Computed values

When CuAl2-type NiZr2 (+1.5% [110] uniaxial strain) is calculated with PET-OMat-S (machine-learned potential), the lowest optical phonon at the zone centre (negative if imaginary) is 101.9 cm⁻¹.

When Ga3SbN3As (P3m1, No. 156) is calculated with PBEsol, the lowest optical phonon at the zone centre (negative if imaginary) is 37.70 cm⁻¹.